First-principles data

the iridium (111)/hafnium disulfide monolayer junction was studied in r²SCAN+rVV10 with HSE06 band edges (remark: this method failed a lab check: a barrier's change between two contacts, against spectra), where its φBn equals 0.568 eV and its φBp equals 1.485 eV.

Within r²SCAN+rVV10 with HSE06 band edges, monolayer GaS on VTe2 (remark: this method failed a lab check: a barrier's change between two contacts, against spectra) is found to have a φBn of 1.21 eV and a φBp of 2.064 eV.

Within r²SCAN with HSE06 band edges, a cobalt disilicide contact on boron arsenide (001) (remark: this method failed a lab check: a barrier's change between two contacts on one III–V crystal; this method failed a lab check: a barrier's change between two nitrides or other such compounds on Si or Ge) is found to have a φBn of 1.62 eV and a φBp of 0.143 eV.

an Im-3m sodium (110) contact to P2/c gadolinium tantalate (001) was studied in r²SCAN+rVV10 with HSE06 band edges (remark: this method failed a lab check: a barrier's change between two metals on one substrate; 4f levels left out), where its φBn equals 0.399 eV and its φBp equals 5.20 eV.

Within r²SCAN with HSE06 band edges, a PtSb contact on gallium arsenide (001) (remark: this method failed its lab check) is found to have a φBn of 0.67 eV and a φBp of 0.56 eV.

molybdenum (110) bonded to lanthanum oxybromide (001) was studied in r²SCAN+rVV10 with HSE06 band edges, where its φBn equals 1.21 eV.

a calcium monosilicide contact on germanium (111) was studied in r²SCAN with HSE06 band edges, where its φBn equals 0.50 eV and its φBp equals 0.15 eV.

Within r²SCAN+rVV10 with HSE06 band edges, a Fm-3m nickel disilicide (110) contact to R3m cesium germanium iodide (11-20) (remark: this method failed a lab check: a barrier's change between two metals on one substrate) is found to have a φBn of 0.38 eV and a φBp of 0.69 eV.

a Nb3Ga contact on 6H-SiC (0001) was studied in r²SCAN with HSE06 band edges (remark: this method failed its lab check), where its φBn equals 0.73 eV and its φBp equals 2.18 eV.

Pm-3m ZrRu(100) on P-1 HfZrO4(110) [baddeleyite (110)], fit 3 was studied in r²SCAN+rVV10 with HSE06 band edges (remark: this method failed a lab check: a barrier's change between two metals on one substrate), where its φBn equals 0.687 eV and its φBp equals 4.68 eV.

Within r²SCAN+rVV10 with HSE06 band edges, a Fm-3m niobium nitride (100) contact to Fm-3m calcium sulfide (100) (remark: this method failed a lab check: a barrier's change between two metals on one substrate) is found to have a φBn of 0.535 eV and a φBp of 2.86 eV.

a Pm-3m BaMoO3 (111) contact to Cmcm tantalum(V) nitride (110) was studied in r²SCAN+rVV10 with HSE06 band edges (remark: this method failed a lab check: a barrier's change between two metals on one substrate), where its φBn equals 0.24 eV and its φBp equals 1.99 eV.

a P4/mbm Hf3Ge2 (111) contact to F-43m yttrium platinum antimonide (110) was studied in r²SCAN+rVV10 with HSE06 band edges (remark: this method failed a lab check: a barrier's change between two metals on one substrate), where its φBn equals 0.684 eV and its φBp equals -0.0413 eV.

Within r²SCAN+rVV10 with HSE06 band edges, a C2/m tantalum diantimonide (20-1) contact to R-3m CaGa2As2 (10-14) (remark: this method failed a lab check: a barrier's change between two metals on one substrate) is found to have a φBn of 0.999 eV and a φBp of -0.596 eV.

Within r²SCAN+rVV10 with HSE06 band edges, a R-3m PtCoO2 (01-12) contact to P6_3/mmc scandium oxysulfide (0001) (remark: this method failed a lab check: a barrier's change between two metals on one substrate) is found to have a φBn of 1.43 eV and a φBp of 1.81 eV.

Within r²SCAN+rVV10 with HSE06 band edges, a Pm-3m ruthenium aluminide (100) contact to P3_121 tellurium (10-10) (remark: this method failed a lab check: a barrier's change between two metals on one substrate) is found to have a φBn of 0.54 eV and a φBp of -0.13 eV.

Within r²SCAN with HSE06 band edges, a tantalum disilicide contact on AlGaAs2 (110) (remark: this method failed a lab check: a barrier's change between two contacts on one III–V crystal; this method failed a lab check: a barrier's change between two nitrides or other such compounds on Si or Ge) is found to have a φBn of 0.922 eV and a φBp of 0.817 eV.

Within r²SCAN+rVV10 with HSE06 band edges, P42/mnm TaO2(100) on R-3m MgCN2(01-12) (remark: this method failed a lab check: a barrier's change between two metals on one substrate) is found to have a φBn of 1.81 eV and a φBp of 3.22 eV.

a vanadium disilicide contact on InAlAs2 (001) was studied in r²SCAN with HSE06 band edges (remark: this method failed a lab check: a barrier's change between two contacts on one III–V crystal; this method failed a lab check: a barrier's change between two nitrides or other such compounds on Si or Ge), where its φBn equals 0.627 eV and its φBp equals 0.733 eV.

the indium antimonide–amorphous Dy0.7Zr0.3O1.41N0.16 interface was studied in r²SCAN with hybrid band edges (remark: a learned potential made the glass; this method failed its lab check; 4f levels left out), where its conduction band offset of Dy0.7Zr0.3O1.41N0.16 with respect to InSb equals 2.885 eV and its valence band offset of InSb with respect to Dy0.7Zr0.3O1.41N0.16 equals 1.721 eV.

the copper (111)/tungsten diselenide monolayer junction was studied in r²SCAN+rVV10 with HSE06 band edges (remark: this method failed a lab check: a barrier's change between two contacts, against spectra), where its φBn equals 0.633 eV and its φBp equals 1.12 eV.

Within r²SCAN with HSE06 band edges, a scandium monoselenide contact on 6H-SiC (0001) (remark: this method failed its lab check) is found to have a φBn of 1.13 eV and a φBp of 1.78 eV.

Within r²SCAN+rVV10 with HSE06 band edges, an I4_1/amd dimolybdenum nitride (100) contact to R-3m boron suboxide (10-11) (remark: this method failed a lab check: a barrier's change between two metals on one substrate) is found to have a φBn of 1.56 eV and a φBp of 1.25 eV.

a P6_3/mcm pentatitanium trisilicide (10-10) contact to C2/m arsenic telluride (001) was studied in r²SCAN+rVV10 with HSE06 band edges (remark: this method failed a lab check: a barrier's change between two metals on one substrate), where its φBn equals 0.04 eV and its φBp equals 0.62 eV.